DFT results

BiGeTe3 in P-31m, #162 was studied in AMSET without the carriers' screening of phonons (r2SCAN's bands fitted to HSE06's, with spin-orbit coupling), where its share of polar phonons in the pure crystal's scattering of electrons at 600 K equals 95 %, its ratio of the best axis's peak power factor with electrons at 600 K by AMSET to the worst axis's at that doping equals 4.8, its peak power factor with electrons at 600 K by AMSET along the best axis equals 6.3 μW/(cm K²), its conductivity with 10¹⁹ electrons per cm³ at 600 K by AMSET equals 261 S/cm and its mobility with 10¹⁹ electrons per cm³ at 600 K by AMSET equals 160 cm²/(V s). BaMgSe2O6 in R-3, #148 was studied in DFT (PBEsol), where its lowest optical phonon at the zone centre (negative if imaginary) equals 59.50 cm⁻¹, its mean electronic relative permittivity equals 3.491, its long-wavelength refractive index (mean over directions) equals 1.868 and its birefringence (extraordinary less ordinary index) equals -0.144. Fe2Co5SiB2 in P4/mbm was studied in r2SCAN meta-GGA, where its states at the Fermi level per eV per atom of its element (Fe 3d) equals 0.21, its states at the Fermi level per eV per atom of its element (Co 3d) equals 0.29, its states at the Fermi level per eV per atom of its element (Si 3p) equals 0.14 and its states at the Fermi level per eV per atom of its element (B 2p) equals 0.17. Within r2SCAN meta-GGA, Na3Ba3P2Sb in P-62m, #189 is found to have a calculated smallest direct gap of 1.284 eV. Within r2SCAN meta-GGA, the magnesium zinc molybdenum nitride Mg2ZnMoN4 in I-42m, #121 (at a temperature of 300 K) is found to have a lattice thermal conductivity (a) of 30 W/(m K), a lattice thermal conductivity (b) of 30 W/(m K) and a lattice thermal conductivity (c) of 22 W/(m K). Y6AsP2Se3 in C2/m, #12 was studied in r2SCAN meta-GGA, where its plasma frequency equals 3.94 eV, its rms Fermi velocity equals 6.54 ×10⁵ m/s, its resistivity times mean free path equals 21.8 ×10⁻¹⁶ Ω m², its lowest plasma frequency equals 3.35 eV, its highest plasma frequency equals 4.23 eV and its resistivity times mean free path along best axis equals 19.4 ×10⁻¹⁶ Ω m². KAsO3 in P-1, #2 was studied in an optimally tuned hybrid (PBE-based), where its tuned share of exact exchange at short range equals 31.6 % and its spread of the Wannier function that it's tuned on equals 1.75 Å². A neutral As-site vacancy in NaScAs2O7 in C2, #5 (33-site supercell, all Δμ = 0 relative to the elemental phases) was studied in rMS-RPBEl (remark: doubtful: it includes the strain energy of another functional's geometry), where its formation energy equals 8.04 eV.